Simulation summary

WIn₆O₁₂ in #148; PET-OMAD-S+D3(BJ) (machine-learned potential); conventional cell volume (hexagonal axes) 693.0 Å³; number of atoms in the cell 57; volume per atom 12.16 Å³
KInSe in Cmcm; PET-MAD-S 1.6 (machine-learned potential); conventional cell volume 377.7 Å³; number of formula units Z 4
HfTaWMo in Pmmm; PBEsol; conventional cell volume 68.16 Å³; number of atoms in the cell 4
CsBaPO4 in P21/m; r2SCAN; conventional cell volume (14 atoms) 285.2 Å³; volume per atom 20.37 Å³
Ga₂CuAsSe₂ in #119; PBEsol; conventional cell volume 262.9 Å³; number of formula units Z 2; volume per atom 21.91 Å³
PtPdRu₂O₈ in #71; PET-OMat-S (machine-learned potential); conventional cell volume 262.6 Å³; number of formula units Z 2
Ni₄FeY in #216; rMS-RPBEl; conventional cell volume (24 atoms) 322.5 Å³; volume per atom 13.44 Å³
X1-Lu₂SiO₅; r2SCAN; conventional cell volume 388.8 Å³; number of formula units Z 4; volume per atom 12.15 Å³